We ran r2SCAN+U+rVV10 on monoclinic Fe(NH3)2C2O4 (space group C2/c) and found that its magnetic moment is 0.00 μB/atom.

When orthorhombic RaSi6N8 (space group Imm2) is calculated with Boltzmann equation in r2SCAN, the share of the lattice thermal conductivity that is tunnelling between modes at 300 K by the Boltzmann equation in r2SCAN is 1.16 %, the mean width of the phonons, as a share of their frequency, at 300 K by the Boltzmann equation in r2SCAN is 0.42 % and the mean lattice thermal conductivity in r2SCAN at 300 K is 26.3 W/(m K).

When tetragonal La8Ge5Se (space group I-4) is calculated with r²SCAN, the hydrostatic bulk modulus is 53.8 GPa.

When NaH2I (space group Pmmn) is calculated with GGA-PBEsol (remark: doubtful: two programs disagree under PBEsol), the lowest optical phonon at the zone centre (negative if imaginary) is -157.9 cm⁻¹.

We ran r2SCAN with HSE06 band edges on a carbon atom occupying an oxygen lattice site (C_O) in scrutinyite-type SnO2 (in the growth that favours it most) (remark: further charges may be stable) and found that its formation energy with Fermi level at valence band top (charge +4) is -4.24 eV, its formation energy with Fermi level at valence band top (charge +3) is -1.90 eV, its formation energy with Fermi level at valence band top (charge +1) is 1.91 eV, its formation energy with Fermi level at valence band top (charge 0) is 4.67 eV and its formation energy with Fermi level at valence band top (charge -1) is 7.65 eV.

We ran r2SCAN+rVV10 on trigonal InGaHf3N3SeCl (space group P-3) (wavelength: 633, thickness: 10) and found that its redness a* is -3, its yellowness b* is 51, its chroma C* is 51, its share of sunlight that a flat surface absorbs is 42 %, its transmittance of daylight through a film 10 nm thick is 66 % and its width of the hyperbolic range of photon energy is 1.65 eV.

We ran r²SCAN on Sr2Nb2O7 (space group Cmc21) (-2.4% uniaxial strain along [001], other dimensions held) and found that its hole mass (harmonic mean over directions) is 2.465 m_e, its energy relative to the unstrained cell is 5.804 meV/atom and its uniaxial stress, positive in tension is -5.336 GPa.

When a cubic BeS(111)A/cubic BAs(111)B stack, lattice match 4 is calculated with r2SCAN+rVV10 with HSE06 band edges (remark: not checked against measurements), the valence offset (film less substrate) is -2.08 eV.